{"compound": "VPd9Sn2", "space_group": "P4/mmm", "method": "r2SCAN meta-GGA", "electronic density of states N(EF) with SO coupling [per eV per atom]": 0.30}
{"compound": "SrAuSn", "space_group": "C2/m", "method": "r2SCAN meta-GGA", "electronic density of states N(EF) with SO coupling [per eV per atom]": 0.41}
{"compound": "ZrPdPtZn", "space_group": "I-4m2", "method": "r2SCAN meta-GGA", "electronic density of states N(EF) with SO coupling [per eV per atom]": 0.27}
{"compound": "HoNiSn", "space_group": "P-62m", "method": "r2SCAN meta-GGA", "electronic density of states N(EF) with SO coupling [per eV per atom]": 0.35}